{"compound": "CuSnOF7", "space_group": "P1", "method": "r2SCAN+rVV10", "conventional cell volume [Å³]": 492.8, "number of formula units Z": 4}
{"compound": "La3ThZn2", "space_group": "Fmm2", "method": "PET-MAD-S 1.6 (machine-learned potential)", "remark": "doubtful: it relaxed to a cell whose proportions differ from the given one's by over 8%", "conventional cell volume [Å³]": 680.5, "number of formula units Z": 4}
{"compound": "dhcp FeH", "space_group": "P63/mmc", "method": "MACE-MPA-0 (machine-learned potential)", "unit cell volume (8 atoms) [Å³]": 52.76}
{"compound": "orthorhombic VClBr3", "space_group": "Pmn21", "method": "HSE06+D3(BJ)", "unit-cell volume [Å³]": 317.9, "number of atoms in the cell": 10}
{"compound": "monoclinic PdNi3TiZr2As4", "space_group": "Pm", "method": "r²SCAN", "volume of the conventional unit cell [Å³]": 178.1, "number of formula units Z": 1}
{"compound": "monoclinic double perovskite CoPb2TeO6", "space_group": "P21/c", "method": "PBE+U", "conventional cell volume [Å³]": 266.6, "number of atoms in the cell": 20}
{"compound": "rock-salt SrS", "space_group": "Fm-3m", "method": "r2SCAN-L", "conventional cell volume (Z = 4) [Å³]": 217.9}
{"compound": "YCrNi6", "space_group": "P4/mmm", "method": "PET-OMat-S (machine-learned potential)", "cell volume (8 atoms) [Å³]": 100.9}
{"compound": "tetragonal Li3NaRb4O4", "space_group": "P-42m", "method": "r²SCAN", "unit cell volume [Å³]": 193.2, "number of formula units Z": 1, "volume per atom [Å³]": 16.10}
{"compound": "tetragonal PbSi5N8", "space_group": "I-4", "method": "PBE", "unit cell volume (Z = 2) [Å³]": 305.3}
{"compound": "tetragonal NbScMg4O8", "space_group": "I-4", "method": "SevenNet-l3i5 (machine-learned potential)", "unit-cell volume [Å³]": 388.9, "number of formula units Z": 2, "volume per atom [Å³]": 13.89}
{"compound": "monoclinic Al2Li2SeSCl4", "space_group": "C2", "method": "r2SCAN+rVV10", "unit cell volume [Å³]": 456.0, "number of formula units Z": 2}
{"compound": "D022 Al3Ta", "space_group": "I4/mmm", "method": "r²SCAN", "cell volume V (Z = 2) [Å³]": 125.0}
{"compound": "orthorhombic CdZn2Se3", "space_group": "Cmc21", "method": "SevenNet-0+D3(BJ) (machine-learned potential)", "unit cell volume [Å³]": 590.3, "number of atoms in the cell": 24}
{"compound": "orthorhombic NbTaTiHfB8", "space_group": "Pmmm", "method": "SevenNet-0 (machine-learned potential)", "conventional cell volume [Å³]": 110.9, "number of formula units Z": 1, "volume per atom [Å³]": 9.241}
{"compound": "orthorhombic ordered Mg0.5Hg0.5S0.75Te0.25", "space_group": "Cmmm", "method": "HSE06", "cell volume V [Å³]": 345.0, "number of atoms in the cell": 16, "volume per atom [Å³]": 21.56}
{"compound": "tetragonal ordered Sr0.5Ca1.5Cu", "space_group": "P4mm", "method": "PET-MAD-S 1.6 (machine-learned potential)", "volume of the conventional unit cell [Å³]": 179.5, "number of atoms in the cell": 6}
{"compound": "tetragonal Rh6RuV", "space_group": "P4/mmm", "method": "r²SCAN", "unit cell volume (Z = 1) [Å³]": 109.2}
{"compound": "rhombohedral PbCoF6", "space_group": "R-3", "method": "PET-OMat-S (machine-learned potential)", "unit cell volume (hexagonal axes) [Å³]": 366.8, "number of formula units Z": 3}
{"compound": "KIO2F2", "space_group": "Pca21", "method": "SevenNet-l3i5 (machine-learned potential)", "volume of the unit cell (Z = 4) [Å³]": 444.7}
{"compound": "rhombohedral BiK2SbO6", "space_group": "R3", "method": "MACE-MPA-0 (machine-learned potential)", "unit cell volume (hexagonal axes) [Å³]": 505.8, "number of formula units Z": 3}
{"compound": "trigonal Sn3SeTe2", "space_group": "P-3m1", "method": "PBE", "volume of the conventional unit cell (6 atoms) [Å³]": 186.1}
{"compound": "tetragonal CuSrLi3N2", "space_group": "I41md", "method": "r²SCAN", "unit cell volume [Å³]": 378.0, "number of formula units Z": 4, "volume per atom [Å³]": 13.50}
{"compound": "monoclinic Mo2Nb2Se3S3", "space_group": "Pm", "method": "PBE", "unit cell volume [Å³]": 186.6, "number of formula units Z": 1, "volume per atom [Å³]": 18.66}